DFT results

GeSi3O8 (P2/m) | rigid-ion Morse (force field) | unit-cell volume 103.3 Å³ | number of formula units Z 1
Al5As4Ga2Sb3 (R3m, #160) | DFT (r2SCAN) | unit-cell volume (hexagonal axes) 1073 Å³ | number of atoms in the cell 42